{"compound": "Al₂LaO₆Sc", "space_group": "No. 44", "method": "SevenNet-l3i5 (machine-learned potential)", "volume of the unit cell (Z = 2) [Å³]": 210.2}
{"compound": "AuErPb", "space_group": "No. 216", "method": "r2SCAN meta-GGA", "volume of the unit cell [Å³]": 306.0, "number of formula units Z": 4}
{"compound": "Co2MnF6", "space_group": "Immm", "method": "r2SCAN+rVV10", "volume of the unit cell (Z = 2) [Å³]": 188.8}
{"compound": "AsCaCu₄Sb", "space_group": "No. 65", "method": "DFT (PBEsol)", "volume of the unit cell (Z = 4) [Å³]": 460.6}
{"compound": "Nb₂Pd₃Te₈", "space_group": "No. 55", "method": "DFT (PBE)", "volume of the unit cell [Å³]": 750.7, "number of atoms in the cell": 26}
{"compound": "Ga₂Hf₂O₇", "space_group": "No. 12", "method": "SevenNet-l3i5 (machine-learned potential)", "volume of the unit cell [Å³]": 280.3, "number of atoms in the cell": 22}
{"compound": "FrRb₃S₂", "space_group": "No. 115", "method": "r2SCAN+rVV10", "volume of the unit cell (6 atoms) [Å³]": 242.4}
{"compound": "CeAl2", "space_group": "Fd-3m", "method": "DFT-LDA", "volume of the unit cell [Å³]": 474.5, "number of formula units Z": 8}
{"compound": "Al₂FeRu₃", "space_group": "No. 164", "method": "r2SCAN meta-GGA", "volume of the unit cell (Z = 1) [Å³]": 78.72, "volume per atom [Å³]": 13.12}
{"compound": "MgZnCd2S3Se", "space_group": "Cm", "method": "vdW-DF-C09", "volume of the unit cell [Å³]": 377.6, "number of formula units Z": 2, "volume per atom [Å³]": 23.60}
{"compound": "GaInS₂", "space_group": "No. 186", "method": "PBE+D3(BJ)", "volume of the unit cell (8 atoms) [Å³]": 190.4}
{"compound": "InLiO₂", "space_group": "No. 194", "method": "HSE06 hybrid DFT", "volume of the unit cell [Å³]": 107.3, "number of atoms in the cell": 8}
{"compound": "In6P3AsSb2", "space_group": "P3m1", "method": "HISS", "volume of the unit cell [Å³]": 342.2, "number of atoms in the cell": 12, "volume per atom [Å³]": 28.52}
{"compound": "distorted-rutile niobium dioxide", "space_group": "No. 88", "method": "r2SCAN meta-GGA", "volume of the unit cell [Å³]": 1129, "number of formula units Z": 32, "volume per atom [Å³]": 11.76}
{"compound": "Hg₂O₄U", "space_group": "No. 12", "method": "r2SCAN+rVV10", "volume of the unit cell (14 atoms) [Å³]": 212.9}
{"compound": "BaIn₂P₂", "space_group": "No. 194", "method": "r2SCAN meta-GGA", "volume of the unit cell (10 atoms) [Å³]": 281.3}